Computed values

[r2SCAN] tetragonal Pd₆TaSc in P4/mmm: interband ε2 (0.5 eV) = 13, interband ε2 (0.75 eV) = 18, interband ε2 (1 eV) = 15, interband ε2 (1.25 eV) = 19, interband ε2 (1.5 eV) = 29, interband ε2 (2 eV) = 40
[r2SCAN] V2RuIr5 in Amm2: interband ε2 (3 eV) = 36, interband ε2 (5 eV) = 11
[r2SCAN] orthorhombic barium monogermanide in Cmcm: interband ε2 (0.5 eV) = 15, interband ε2 (0.75 eV) = 19, interband ε2 (1 eV) = 9.1, interband ε2 (1.25 eV) = 7.0, interband ε2 (1.5 eV) = 6.6, interband ε2 (2 eV) = 12
[r2SCAN] TiMn2 in P63/mmc: interband ε2 (0.5 eV) = 38, interband ε2 (0.75 eV) = 42, interband ε2 (1 eV) = 44, interband ε2 (1.25 eV) = 44, interband ε2 (1.5 eV) = 37, interband ε2 (2 eV) = 27
[r2SCAN] cubic RhMoTiHf in F-43m: interband ε2 (0.5 eV) = 66, interband ε2 (0.75 eV) = 37, interband ε2 (1 eV) = 28, interband ε2 (1.25 eV) = 31, interband ε2 (1.5 eV) = 36, interband ε2 (2 eV) = 24
[r2SCAN] tetragonal Ga₂Ag₆Ca in P4/mmm: interband ε2 (3 eV) = 4.4, interband ε2 (5 eV) = 4.6
[r2SCAN] Sr3Pd2Al9 in Immm: interband ε2 (0.5 eV) = 62, interband ε2 (0.75 eV) = 50, interband ε2 (1 eV) = 34, interband ε2 (1.25 eV) = 32, interband ε2 (1.5 eV) = 26, interband ε2 (2 eV) = 20
[r2SCAN] orthorhombic InPd₃Sr₄ in Pmm2: interband ε2 (0.5 eV) = 54, interband ε2 (0.75 eV) = 37, interband ε2 (1 eV) = 21, interband ε2 (1.25 eV) = 14, interband ε2 (1.5 eV) = 16, interband ε2 (2 eV) = 12
[r2SCAN] monoclinic Sn₂Ag₄Sr₃ in C2/m: interband ε2 (0.5 eV) = 45, interband ε2 (0.75 eV) = 33, interband ε2 (1 eV) = 22, interband ε2 (1.25 eV) = 19, interband ε2 (1.5 eV) = 17, interband ε2 (2 eV) = 18
[r2SCAN] cubic Fe₄HfP₁₂ in Im-3: interband ε2 (3 eV) = 20, interband ε2 (5 eV) = 19
[r2SCAN] tetragonal InPdSc₂ in P4/mmm: interband ε2 (3 eV) = 9.0, interband ε2 (5 eV) = 12
[r2SCAN] Mg3Cu in Pnma: interband ε2 (3 eV) = 4.1, interband ε2 (5 eV) = 1.5
[r2SCAN] tetragonal TiZrHf₂N in P4/mmm: interband ε2 (0.5 eV) = 55, interband ε2 (0.75 eV) = 55, interband ε2 (1 eV) = 34, interband ε2 (1.25 eV) = 31, interband ε2 (1.5 eV) = 24, interband ε2 (2 eV) = 15
[r2SCAN] Ta5Cr4Ru in P4/mmm: interband ε2 (3 eV) = 24, interband ε2 (5 eV) = 14
[r2SCAN] tetragonal ZnAu₆Sr in P4/mmm: interband ε2 (3 eV) = 6.6, interband ε2 (5 eV) = 4.7
[r2SCAN] Hf5ZrAl3 in P63/mcm: interband ε2 (3 eV) = 17, interband ε2 (5 eV) = 8.4
[r2SCAN] trigonal Zn₂Pd₂Sr₃P₄ in P-3m1: interband ε2 (0.5 eV) = 0.31, interband ε2 (0.75 eV) = 2.8, interband ε2 (1 eV) = 13, interband ε2 (1.25 eV) = 3.8, interband ε2 (1.5 eV) = 1.6, interband ε2 (2 eV) = 6.2
[r2SCAN] orthorhombic SnAu₂Pd₃ in Cmmm: interband ε2 (3 eV) = 9.5, interband ε2 (5 eV) = 6.2
[r2SCAN] tetragonal Cu₄CaAs₃ in P4/mmm: interband ε2 (0.5 eV) = 44, interband ε2 (0.75 eV) = 14, interband ε2 (1 eV) = 16, interband ε2 (1.25 eV) = 17, interband ε2 (1.5 eV) = 13, interband ε2 (2 eV) = 11
[r2SCAN] Y4Ga5Ge2 in P2/m: interband ε2 (3 eV) = 15, interband ε2 (5 eV) = 8.7
[r2SCAN] trigonal Ag₂Pt₃ in P-3m1: interband ε2 (0.5 eV) = 59, interband ε2 (0.75 eV) = 70, interband ε2 (1 eV) = 37, interband ε2 (1.25 eV) = 26, interband ε2 (1.5 eV) = 22, interband ε2 (2 eV) = 14
[r2SCAN] 4H hexagonal silver: interband ε2 (3 eV) = 0.29, interband ε2 (5 eV) = 4.2
[r2SCAN] orthorhombic SnNi₂Hf₂ in Cmmm: interband ε2 (0.5 eV) = 44, interband ε2 (0.75 eV) = 35, interband ε2 (1 eV) = 35, interband ε2 (1.25 eV) = 22, interband ε2 (1.5 eV) = 15, interband ε2 (2 eV) = 14
[r2SCAN] cubic lithium in Im-3m: interband ε2 (0.5 eV) = 0.00, interband ε2 (0.75 eV) = 0.00, interband ε2 (1 eV) = 0.00, interband ε2 (1.25 eV) = 0.00, interband ε2 (1.5 eV) = 0.00, interband ε2 (2 eV) = 0.00
[r2SCAN] hexagonal Ga₃Ti₁₀Sb₃ in P-62m: interband ε2 (0.5 eV) = 48, interband ε2 (0.75 eV) = 35, interband ε2 (1 eV) = 32, interband ε2 (1.25 eV) = 33, interband ε2 (1.5 eV) = 30, interband ε2 (2 eV) = 21
[r2SCAN] orthorhombic SnZnCuTi in Pmmm: interband ε2 (0.5 eV) = 22, interband ε2 (0.75 eV) = 22, interband ε2 (1 eV) = 20, interband ε2 (1.25 eV) = 17, interband ε2 (1.5 eV) = 16, interband ε2 (2 eV) = 19
[r2SCAN] orthorhombic Ni₂MgP in Pnma: interband ε2 (0.5 eV) = 45, interband ε2 (0.75 eV) = 33, interband ε2 (1 eV) = 26, interband ε2 (1.25 eV) = 27, interband ε2 (1.5 eV) = 21, interband ε2 (2 eV) = 18
[r2SCAN] Y2PtAl in P21/m: interband ε2 (0.5 eV) = 60, interband ε2 (0.75 eV) = 53, interband ε2 (1 eV) = 40, interband ε2 (1.25 eV) = 29, interband ε2 (1.5 eV) = 22, interband ε2 (2 eV) = 13
[r2SCAN] Cu2AuGeS4 in I-42m: interband ε2 (3 eV) = 3.0, interband ε2 (5 eV) = 7.7
[r2SCAN] orthorhombic AlZn₂Pd₃ in Cmmm: interband ε2 (3 eV) = 6.2, interband ε2 (5 eV) = 7.3
[r2SCAN] orthorhombic Pd₂La₃Ge₃ in Cmcm: interband ε2 (0.5 eV) = 26, interband ε2 (0.75 eV) = 37, interband ε2 (1 eV) = 26, interband ε2 (1.25 eV) = 19, interband ε2 (1.5 eV) = 18, interband ε2 (2 eV) = 15
[r2SCAN] Zr2Rh5Ga in Pbam: interband ε2 (0.5 eV) = 61, interband ε2 (0.75 eV) = 39, interband ε2 (1 eV) = 27, interband ε2 (1.25 eV) = 18, interband ε2 (1.5 eV) = 19, interband ε2 (2 eV) = 27